DFT results

| Formula | Space group | Case | Theory | Remark | Result |
|---|---|---|---|---|---|
| Fr2KScI6 | #225 | - | r2SCAN+rVV10 | - | mean electron mass 2.50 m_e |
| La3Fe2Si4 | C2/m | - | r2SCAN | - | field gradient Vzz (Fe) -2.36 ×10²¹ V/m²; field gradient's asymmetry (Fe) 0.47 |
| Li2CaNiF6 | #146 | - | r2SCAN+U | - | electron density of states mass 34 m_e; effective density of conduction states at 300 K 5e+21 per cm³; distance to the next conduction band of its spin 0.00 eV; distance to the conduction bottom of the other spin 1.03 eV; hole mass 29 m_e; hole density of states mass 29 m_e |
| CsRb2InI6 | #146 | fixed CsRb2YI6 cell | DD-RSH-CAM | - | calculated smallest direct gap 4.354 eV |
| PtPd2Zn6 | #12 | -0.75% biaxial strain parallel to (001) | PBEsol | - | volume 13.8 Å³/atom |
| TaVRu | #129 | - | r2SCAN | - | density 12.3 g/cm³ |
| Pnma GeSe(100) on P63/mmc K3Sb(0001) | - | - | r2SCAN+rVV10 | - | work of separation 0.38 J/m²; shortest distance across 3.23 Å; interface dipole 1.59 eV |
| Ti3Cu4 on a silicon(110) substrate | - | - | r2SCAN with HSE06 band edges | this method failed its lab check | electron barrier 0.38 eV; hole barrier 0.74 eV |